A sheet of SnMoS2Se2 [Pm] (2 layers) was studied in PBE, where its work function equals 5.7 eV. Cl1 Sc1 Te1 [#59] was studied in r2SCAN+D4, where its net magnetic moment equals 0.0 μB/atom. Within r2SCAN, with polar phonons by Feynman's polaron, Bi2 I1 Lu1 O4 [#123] is found to have a mass of the electrons' large polaron of 0.287 mₑ. Within RPBE, the (11-20) surface of PtNiSi [P3m1] (5.8 Å film) is found to have a density of states within about 0.2 eV of the Fermi level of 0.653 states/eV per atom.